Simulation summary

β-quartz GeO2 (space group P6222)
functional: PBEsol
volume of the unit cell: 148.0 Å³
number of atoms in the cell: 9
volume per atom: 16.44 Å³

ordered InAs0.5P0.5 (space group No. 115)
functional: PBEsol
volume of the unit cell (4 atoms): 83.95 Å³

ScLaP2 (space group No. 166)
functional: MACE-MPA-0 (machine-learned potential)
volume of the unit cell (hexagonal axes, 12 atoms): 273.1 Å³

Ti3SiC (space group Pm-3m)
functional: HSE06
volume of the unit cell (5 atoms): 68.49 Å³
volume per atom: 13.70 Å³

NiCoRu2Ge4 (space group No. 8)
functional: PBEsol
volume of the unit cell: 223.1 Å³
number of atoms in the cell: 16

RhMg2BaH8 (space group No. 164)
functional: r2SCAN+rVV10
volume of the unit cell: 130.4 Å³
number of formula units Z: 1

AlGaZnSc (space group No. 47)
functional: LDA
volume of the unit cell: 62.73 Å³
number of atoms in the cell: 4

CSi3 (space group No. 156)
functional: GFN1-xTB (tight binding)
volume of the unit cell (Z = 2): 130.0 Å³

TiMgSe3 (space group No. 8)
functional: PBEsol
volume of the unit cell: 440.5 Å³
number of formula units Z: 4

hatchite (PbAgTlAs2S5)
functional: r2SCANh
volume of the unit cell: 496.6 Å³
number of atoms in the cell: 20

Be3TiZr2Si3 (space group No. 193)
functional: r2SCAN
volume of the unit cell: 251.3 Å³
number of formula units Z: 2

TiZr2TaN4 (space group No. 65)
functional: HSE06
volume of the unit cell (Z = 2): 174.9 Å³